Calculated properties

With r²SCAN, we obtain for ZrS (zirconium monosulfide) in P4/nmm, #129 a direction-averaged coefficient of linear thermal expansion (CLTE) at room temperature of 12.2 ×10⁻⁶ K⁻¹, a mean CLTE, 300 K to 1000 K of 13.0 ×10⁻⁶ K⁻¹, a coefficient of thermal expansion at room temperature in the full quasiharmonic approximation of 13.7 ×10⁻⁶ K⁻¹, an electronic contribution to the thermal expansion coefficient of 0.1 ×10⁻⁶ K⁻¹, an average Gruneisen parameter at room temperature of 1.99 and a thermal pressure coefficient at room temperature of 4.3 MPa/K.